DFT results

Calculations on C49 HfGe2 ((001) biaxial strain, ε = -0.75%) with DFT (PBEsol) yield a minimum optical phonon frequency ω_min at the Γ point (imaginary modes negative) of 77.26 cm^-1.

With r2SCAN+rVV10, we obtain for amorphous Zr31.8La7O35.5N25.7 (remark: a learned potential made the glass; this method failed its lab check; its conductivities tend to be low) an Allen–Feldman thermal conductivity κAF at T = 100 K of 0.452 W/(m K), an Allen–Feldman thermal conductivity κAF at T = 150 K of 0.631 W/(m K), an Allen–Feldman thermal conductivity κAF at T = 200 K of 0.756 W/(m K), an Allen–Feldman thermal conductivity κAF at T = 250 K of 0.842 W/(m K), an Allen–Feldman thermal conductivity κAF at T = 400 K of 0.974 W/(m K) and an Allen–Feldman thermal conductivity κAF at T = 500 K of 1.01 W/(m K).

Calculations on Pd4BiAs in P2_1/m with r2SCAN meta-GGA yield an absorption cross section per particle volume (C_abs/V) for a small sphere immersed in water, 400 to 700 nm of 18 μm²/μm³ and an absorption cross section per particle volume (C_abs/V) for a small sphere immersed in water, 700 to 1350 nm of 5.2 μm²/μm³.

Calculations on Sr2AgAu3Sn4 in P-4m2 with r2SCAN meta-GGA yield a CIELAB lightness of 73, a CIELAB a* of 6, a CIELAB yellow-blue coordinate b* of -2 and a colour coordinate C* (CIELAB) of 6.

Calculations on cooperite (PtS) (T = 300 K) with r2SCAN meta-GGA yield a κ_lat (a axis) of 76 W/(m K), a lattice thermal conductivity along [010] of 76 W/(m K) and a c-axis lattice thermal conductivity of 73 W/(m K).

Calculations on W5GeSi4 in P4/mmm with DFT (PBEsol) yield a calculated band gap Eg of 0.00 eV.

Calculations on WCo3 in Pmmn with r2SCAN meta-GGA yield a W 5d projected DOS at the Fermi level (states/eV per W atom) of 0.37 and a Co 3d projected DOS at the Fermi level (states/eV per Co atom) of 0.68.

With r2SCAN+U, we obtain for Li6Cr2O7 in P-1 an E_above_hull of 25 meV per atom and a D_calc of 3.26 g/cm3.

With r2SCAN meta-GGA, we obtain for Ba7Ru2O12 in P2_12_12 a volume of 17.6 Å3/atom.

With r2SCAN meta-GGA, we obtain for ScMo2 in P6_3/mmc an average Bader charge of Sc of 1.51 e and an average Bader charge of Mo of -0.75 e.

With r2SCAN+rVV10, we obtain for AuIBr in P-1 an average QTAIM atomic volume of Au of 23.5 Å³, an average QTAIM atomic volume of I of 37.6 Å³ and an average QTAIM atomic volume of Br of 33.2 Å³.

Calculations on KSr2F6 in Immm with r2SCAN meta-GGA yield a mh* (∥ b) of 1.5 mₑ, an effective hole mass parallel to a of 15 mₑ and a mh* (∥ c) of 46 mₑ.